DyCoSi in Pnma
functional: r2SCAN meta-GGA
remark: The state that began with all its spins parallel has moments of quite other sizes, and lies 31 meV per spin above this order in r2SCAN, which is far less than in the model. So its spins don't follow the model, and none of these values can be relied on
Néel temperature excluding 4f moments: 234 K
mean-field transition temperature TMF without 4f moments: 311 K
Weiss constant θ without 4f-electron moments: -253 K
spin-wave bandwidth: 355 meV
maximum spin-wave velocity: 94 km/s